Calculated properties

Task: estimate the LDA result for monoclinic P$_{2}$STe$_{2}$ [C2/m].
Answer: unit cell volume (Z = 2) 220.3 Å³

Q: What does PBEsol give for Cu2GeTe3 [Cc]?
A: The unit cell volume is 632.8 Å³, the number of atoms in the cell is 24 and the volume per atom is 26.37 Å³.

Task: estimate the r2SCAN result for orthorhombic CsFO$_{5}$Ru$_{2}$ [Imma].
Answer: unit cell volume (36 atoms) 530.3 Å³

Q: What does r²SCAN+rVV10 give for MnO(OH) [Pmn21]?
A: The unit cell volume is 137.1 Å³ and the number of atoms in the cell is 16.

Q: What does r2SCAN give for BaGe3 [P63/mmc]?
A: The unit cell volume is 208.5 Å³ and the number of formula units Z is 2.

Q: What does r²SCAN+rVV10 give for monoclinic Ag$_{2}$Cu$_{3}$Ir [P2/m]?
A: The unit cell volume (6 atoms) is 81.76 Å³.

Task: estimate the HSE06+D3 result for trigonal potassium germanium fluoride.
Answer: unit cell volume (Z = 1) 125.0 Å³

Q: What does r2SCAN give for rhombohedral B$_{2}$Ga$_{2}$P$_{3}$Sb [R3m]?
A: The unit cell volume (hexagonal axes, Z = 3) is 421.3 Å³.